Simulation summary

According to GGA-PBE, Sc1 Sn1 Zr2 in P4/mmm has a density of 6.43 g cm⁻³, a decomposition energy (negative if stable) of 48 meV per atom, a cohesive energy of 5.30 eV/atom and a total density of states (TDOS) at E_F of 1.38 per eV per atom.

At the r²SCAN level, Lu7Y2Pd6Cu in P4mm shows a density of 10.12 g cm⁻³, a decomposition energy (negative if stable) of 30 meV per atom, a cohesive energy of 4.90 eV/atom and a total density of states (TDOS) at E_F of 0.62 per eV per atom.

At the GGA-PBE level, Ge4 Ho3 Pd4 in Immm shows a density of 9.73 g cm⁻³, a decomposition energy (negative if stable) of -8 meV per atom and a total density of states (TDOS) at E_F of 0.64 per eV per atom.

At the r²SCAN+D4 level, F1 O1 Sb1 in P2_12_12_1 shows a density of 5.21 g cm⁻³.

According to r²SCAN+rVV10, Fe1 I1 Te1 in I2_12_12_1 has a density of 5.13 g cm⁻³ and a cohesive energy of 3.03 eV/atom.

At the r²SCAN level, half-Heusler FeZrTe shows a density of 8.21 g cm⁻³, a decomposition energy (negative if stable) of 250 meV per atom and a cohesive energy of 4.65 eV/atom.

According to GGA-PBE, O4 Sb1 Sc1 in P2/c has a density of 5.31 g cm⁻³, a decomposition energy (negative if stable) of -118 meV per atom and a cohesive energy of 5.50 eV/atom.

According to r²SCAN, Pb6 S7 Tl1 in P-1 has a density of 7.47 g cm⁻³, a decomposition energy (negative if stable) of 13 meV per atom and a cohesive energy of 3.44 eV/atom.

At the r²SCAN level, La2CF in R-3m shows a density of 5.74 g cm⁻³, a cohesive energy of 5.74 eV/atom and a total density of states (TDOS) at E_F of 0.39 per eV per atom.

According to r²SCAN+rVV10, S3 Tl2 in Cmc2_1 has a density of 6.44 g cm⁻³, a decomposition energy (negative if stable) of 14 meV per atom and a cohesive energy of 3.04 eV/atom.

According to r²SCAN+rVV10, As6 Re3 Sn1 in Cmce has a density of 10.82 g cm⁻³, a decomposition energy (negative if stable) of -9 meV per atom and a cohesive energy of 4.70 eV/atom.

At the r²SCAN+D4 level, H5 I1 O3 in P2_1 shows a density of 2.88 g cm⁻³ and a decomposition energy (negative if stable) of 23 meV per atom.